## orthorhombic CuCrO4 [Cmcm, #63]
r2SCAN+rVV10 results
bulk elastic modulus: 88 GPa

## hexagonal SrMgGe [P-6m2, #187]
PET-OMat-S (machine-learned potential) results
bulk elastic modulus: 32 GPa

## EuRh3C [Pm-3m]
r²SCAN results
bulk elastic modulus: 193 GPa

## MgAgSn [F-43m]
TPSS results
bulk elastic modulus: 60 GPa

## Rb2Ti2O5 [C2/m]
r2SCAN+rVV10 results
bulk elastic modulus: 70 GPa

## LaMgBN [P4/nmm]
PET-OMat-S (machine-learned potential) results
bulk elastic modulus: 89 GPa

## AcRu2As2 [I4/mmm]
r2SCAN+rVV10 results
bulk elastic modulus: 118 GPa

## MoHg2P2S2 [P3m1]
r2SCAN+rVV10 results
bulk elastic modulus: 42 GPa

## NbTaMo2 [Fm-3m]
PET-MAD-S 1.6 (machine-learned potential) results
bulk elastic modulus: 160 GPa

## Li2AuGe [F-43m]
PET-OMAD-S (machine-learned potential) results
bulk elastic modulus: 70 GPa

## CsKHg2F6 [Fm-3m]
r²SCAN results
bulk elastic modulus: 60 GPa

## defect chalcopyrite CdGa2S4, at a pressure of 6 GPa
PET-OMAD-S (machine-learned potential) results
bulk elastic modulus: 66 GPa

## orthorhombic MnFe3 [Cmmm, #65]
PET-OMat-S (machine-learned potential) results
bulk elastic modulus: 161 GPa

## NaCl-type AgCl
GGA-PBEsol results
bulk elastic modulus: 57 GPa
measured: bulk modulus 44.1 GPa (298 K, adiabatic)

## stannite Cu2ZnGeS4
r²SCAN results
bulk elastic modulus: 83 GPa

## orthorhombic Sc2CoC3 [Amm2, #38]
r²SCAN results
bulk elastic modulus: 191 GPa

## face-centered cubic Pb
GGA-PBEsol results
bulk elastic modulus: 47 GPa
measured: bulk modulus 46 GPa (293 K)

## monoclinic ordered CdSe0.5S0.5 [Cm, #8]
PET-OMAD-S (machine-learned potential) results
bulk elastic modulus: 55 GPa

## tetragonal SrRh2P2 [I4/mmm, #139]
PET-OMAD-S (machine-learned potential) results
bulk elastic modulus: 82 GPa

## ScAlGaN3 [P3m1]
GGA-PBE results
bulk elastic modulus: 223 GPa

## trigonal Hf2ZrC3 [P-3m1, #164]
GGA-PBEsol results
bulk elastic modulus: 248 GPa

## CaF2-type PtGa2
revPBE results
bulk elastic modulus: 102 GPa

## hexagonal NbWCo6 [P-6m2, #187]
MACE-MPA-0 (machine-learned potential) results
bulk elastic modulus: 249 GPa

## cubic Al3Ag [Pm-3m, #221]
GGA-PBEsol results
bulk elastic modulus: 91 GPa

## orthorhombic HfZrTi2N2 [Amm2, #38]
PET-OMAD-S (machine-learned potential) results
bulk elastic modulus: 188 GPa

## Hf2GeO6 [P-1]
r²SCAN results
bulk elastic modulus: 165 GPa

## cubic LiH [Fm-3m, #225], at a pressure of 5 GPa
GGA-PBEsol results
bulk elastic modulus: 54 GPa
measured: LiH (NaCl, Fm-3m) at ambient pressure: bulk modulus 36 GPa

## trigonal KNaThF6 [P-3, #147]
r²SCAN results
bulk elastic modulus: 45 GPa

## half-Heusler TaFeSb
TPSS results
bulk elastic modulus: 187 GPa

## tetragonal ordered InP0.8Sb0.2 [I-4m2, #119]
GGA-PBEsol results
bulk elastic modulus: 60 GPa

## AuAg2Sn [P-3m1]
GGA-PBEsol results
bulk elastic modulus: 100 GPa

## Lu2ReO5 [C2/m]
r²SCAN results
bulk elastic modulus: 182 GPa